Computed values

Q: What does r2SCAN give for Cu6Pd2Ge [C2/m]?
A: The real part ε1 of the complex permittivity for 633 nm light is -9.9 and the Im(ε) at 633 nm is 16.

Q: What does r2SCAN give for SrCo2Si [R-3m]?
A: The real part ε1 of the complex permittivity for 633 nm light is -3.4 and the Im(ε) at 633 nm is 15.

Q: What does r2SCAN give for Ga2Fe2YB [P4/mmm]?
A: The real part ε1 of the complex permittivity for 633 nm light is 3.0 and the Im(ε) at 633 nm is 14.

Task: estimate the r2SCAN result for Au2ScGe [Cmcm].
Answer: real part ε1 of the complex permittivity for 633 nm light 2.6 and Im(ε) at 633 nm 28

Q: What does r2SCAN give for SnAlZr4 [I422]?
A: The real part ε1 of the complex permittivity for 633 nm light is 3.8 and the Im(ε) at 633 nm is 18.

Task: estimate the r2SCAN result for MgLa2Ca [Immm].
Answer: real part ε1 of the complex permittivity for 633 nm light -12 and Im(ε) at 633 nm 19

Q: What does r2SCAN give for IrNi2Ge [P4/mmm]?
A: The real part ε1 of the complex permittivity for 633 nm light is -3.5 and the Im(ε) at 633 nm is 35.

Task: estimate the r2SCAN result for Pd9Ti2Ge [P4/mmm].
Answer: real part ε1 of the complex permittivity for 633 nm light 2.5 and Im(ε) at 633 nm 41